{"formula": "W4GaC2As", "sg": "P-6m2", "xc": "HSE06 hybrid DFT", "theoretical band gap [eV]": 0.00}
{"formula": "cubic CoSi(100)/cubic DyH2(111) interface", "xc": "r²SCAN+rVV10", "work of separation [J/m²]": 2.59, "shortest distance across [Å]": 1.60, "contact potential [eV]": 1.63}
{"formula": "BaSrZn2", "sg": "Pmc2_1", "xc": "r2SCAN meta-GGA", "field gradient's asymmetry (Ba)": 0.30, "field gradient's asymmetry (Sr)": 0.48}
{"formula": "V5Ru6As", "sg": "Immm", "xc": "r2SCAN meta-GGA", "mean Bader charge (V) [e]": 1.08, "mean Bader charge (Ru) [e]": -0.87, "mean Bader charge (As) [e]": -0.19}
{"formula": "KCu2MoCl8", "sg": "P-1", "xc": "r²SCAN+U+rVV10", "effective density of valence states at 300 K [per cm³]": 3e+20, "distance to the next valence band of its spin [eV]": 0.25, "distance to the valence top of the other spin [eV]": 0.42}
{"formula": "BaSn4Bi2", "sg": "C2/m", "xc": "r²SCAN+rVV10", "mean Bader basin volume (Ba) [Å³]": 28.1, "mean Bader basin volume (Sn) [Å³]": 29.6, "mean Bader basin volume (Bi) [Å³]": 34.8}
{"formula": "BaMgInSn2", "sg": "I-4m2", "xc": "DFT (PBEsol)", "formation energy [eV/atom]": -0.47}
{"formula": "Ni2Fe3V(PO4)6", "sg": "R3", "xc": "HSE06 hybrid DFT", "sizes of the largest moments within atomic spheres (Fe) [μB]": 4.05, "sizes of the largest moments within atomic spheres (Ni) [μB]": 1.78}
{"formula": "KCuZrSe3", "sg": "Cmcm", "case": "substitutional F impurity at the Se site (F_Se), 8f (0, 0.38, 0.55), growth conditions giving the lowest defect formation energy", "xc": "r²SCAN with HSE06 band edges", "remark": "further charges may be stable", "formation energy with Fermi level in mid gap [eV]": 1.04}
{"formula": "BaAg2PuCl8", "sg": "P-1", "xc": "r²SCAN+rVV10", "magnetic moment [μB/atom]": 0.33}
{"formula": "AgBSe2", "sg": "P-1", "xc": "r²SCAN+rVV10", "bulk modulus [GPa]": 17}
{"formula": "Hf6ON", "sg": "R-3", "xc": "r2SCAN meta-GGA", "theoretical band gap with spin-orbit coupling [eV]": 0.00}
{"formula": "Sr3Al2As4", "sg": "C2/c", "case": "at p = 1 GPa", "xc": "DFT (PBEsol)", "lowest optical phonon at the zone centre (negative if imaginary) [cm⁻¹]": 55.98}
{"formula": "Hf4InGa", "sg": "C2/m", "xc": "r2SCAN meta-GGA", "density [g/cm³]": 12.00, "mean distance to the nearest neighbour [Å]": 2.939, "lattice constant a [Å]": 11.23, "lattice constant b [Å]": 3.390, "lattice constant c [Å]": 6.854, "β of the conventional cell [°]": 107.6}
{"formula": "Sr2NiIn2Sn4", "sg": "I4/mmm", "xc": "r2SCAN meta-GGA", "plasma frequency [eV]": 4.64, "rms Fermi velocity [×10⁵ m/s]": 6.77, "resistivity times mean free path [×10⁻¹⁶ Ω m²]": 16.9, "lowest plasma frequency [eV]": 3.71, "highest plasma frequency [eV]": 5.04, "resistivity times mean free path along best axis [×10⁻¹⁶ Ω m²]": 14.5}
{"formula": "CaSnF4", "sg": "P4/mmm", "xc": "r2SCAN meta-GGA", "electron mass (in the ab plane) [m_e]": 0.60, "electron mass (along c) [m_e]": 0.58}
{"formula": "chalcopyrite silver aluminium sulfide", "case": "at 300 kelvin", "xc": "r2SCAN meta-GGA", "median free path (heat carriers) [nm]": 11, "median speed (heat carriers) [km/s]": 1.7, "median lifetime (heat carriers) [ps]": 7.2}
{"formula": "chrome carbide", "sg": "Cmcm", "xc": "HSE06 hybrid DFT", "density of states within about 0.2 eV of the Fermi level [states/eV per atom]": 0.384}
{"formula": "LaFBrI", "sg": "R3m", "xc": "BEEF-vdW", "formation energy [eV/atom]": -2.80}
{"formula": "Al6Si6B7N7Se6", "sg": "P3", "xc": "r²SCAN+rVV10", "formation energy [eV/atom]": -0.93}
{"formula": "Bi3InO7", "sg": "C222_1", "case": "positive charge carriers (holes)", "xc": "HSE06 with spin–orbit coupling", "highest power factor over relaxation time (300 K) [×10¹⁰ W/(m K² s)]": 27, "highest power factor over relaxation time (600 K) [×10¹⁰ W/(m K² s)]": 40, "highest power factor over relaxation time (900 K) [×10¹⁰ W/(m K² s)]": 41}
{"formula": "NaBaPS4", "sg": "P2_1/m", "xc": "r²SCAN+rVV10", "hole mass (along b) [m_e]": 0.45, "hole mass (at 22° from [10−1]) [m_e]": 2.4, "hole mass (at 6° from [101]) [m_e]": 12}
{"formula": "CdMnIn4O8", "sg": "F-43m", "xc": "r²SCANh", "theoretical least direct gap [eV]": 1.87, "theoretical band gap with spin-orbit coupling [eV]": 1.79, "density [g/cm³]": 6.66, "energy above competing phases [meV/atom]": 8}
{"formula": "MnZrV2O6", "sg": "P1", "xc": "r²SCAN+U", "elastic constant (C44) [GPa]": 73.0, "elastic constant (C55) [GPa]": 70.8, "elastic constant (C66) [GPa]": 76.1, "elastic constant (C14) [GPa]": 2.6, "elastic constant (C15) [GPa]": 1.7, "elastic constant (C16) [GPa]": -0.8}
{"formula": "GaAl3As4", "sg": "P-43m", "case": "temperature: 300", "xc": "Boltzmann equation in PET-MAD, on a structure that the potential relaxed and DFT didn't", "share of the lattice thermal conductivity that is tunnelling between modes at 300 K by the Boltzmann equation in a learned potential [%]": 1.00, "share of the heat-carrying phonons' scattering that is by four-phonon collisions at 300 K by the Boltzmann equation in a learned potential [%]": 13.0, "free path beyond which half of the heat is carried at 300 K by the Boltzmann equation in a learned potential [nm]": 284.2, "lattice thermal conductivity along a at 300 K by the Boltzmann equation in a learned potential [W/(m K)]": 44.16, "lattice thermal conductivity along b at 300 K by the Boltzmann equation in a learned potential [W/(m K)]": 44.16, "lattice thermal conductivity along c at 300 K by the Boltzmann equation in a learned potential [W/(m K)]": 44.16}
{"formula": "Ti3Ru2NiGa2Al", "sg": "Amm2", "xc": "DFT (PBEsol)", "reflectance at 589 nm [%]": 57.50, "refractive index at 589 nm": 3.572, "extinction coefficient at 589 nm": 3.566, "refractive index at 193 nm": 1.239, "extinction coefficient at 193 nm": 2.069}
{"formula": "HoMnSi", "sg": "Pnma", "xc": "r2SCAN meta-GGA", "electrons per atom (filled shells, Ho 5d)": 2.3, "band centre from the Fermi level (filled shells, Ho 5d) [eV]": -2.35, "electrons per atom (filled shells, Mn 3d)": 5.6, "band centre from the Fermi level (filled shells, Mn 3d) [eV]": -3.01, "electrons per atom (filled shells, Si 3p)": 3.4, "band centre from the Fermi level (filled shells, Si 3p) [eV]": -2.74}
{"formula": "FeZn15Sn16Sb16As16", "sg": "P1", "xc": "r²SCAN+rVV10", "magnetic moment [μB/atom]": 0.00}
{"formula": "Na3CoO2", "sg": "P42/mnm", "xc": "SevenNet-0 (machine-learned potential)", "volume [Å³/atom]": 17.4}
{"formula": "C7H14ClNS2Sn", "sg": "P-1", "xc": "r²SCAN+rVV10", "elastic constant (C45) [GPa]": 2.1, "elastic constant (C46) [GPa]": 0.0, "elastic constant (C56) [GPa]": 2.5}
{"formula": "YScRh2Te2", "sg": "P-4m2", "xc": "HSE06 hybrid DFT", "remark": "doubtful: it includes the strain energy of another functional's geometry", "formation energy [eV/atom]": -1.39}
{"formula": "Fe3AlSi2", "sg": "P4/mmm", "case": "(102) surface, no spin", "xc": "r2SCAN meta-GGA", "work function [eV]": 4.48}